DFT results

According to r2SCAN, Cu4Zr3Si2 (P-62m) has a ρ_a(300 K) of 82 uOhm cm and an electrical resistivity along the c axis at 300 K of 66 uOhm cm.
According to r2SCAN, Be2C3 (Pnnm) (+3.6% uniaxial strain along [010], other dimensions held) has an energy difference ΔE with respect to the unstrained lattice of 7.642 meV/atom and a uniaxial stress (tension positive) of 7.942 GPa.
At the r²SCAN+rVV10 level, FrAgZrSe3 (Cmcm) shows an Ag 4d electron count per atom (filled states) of 9.7, a normalized first moment of the occupied Ag 4d projected density of states about the VBM of -4.42 eV, a Zr 4d electron count per atom (filled states) of 2.6, a Se 4p electron count per atom (filled states) of 4.8 and a normalized first moment of the occupied Se 4p projected density of states about the VBM of -2.86 eV.
According to r²SCAN+rVV10, a-Lu0.48Zr0.45Ta0.07O1.795 (remark: a learned potential made the glass; this method failed its lab check; its conductivities tend to be low) has a κ at 300 K in the Allen-Feldman model of 0.780 W/(m·K) and a thermal diffusivity at 300 K of 0.324 mm²/s.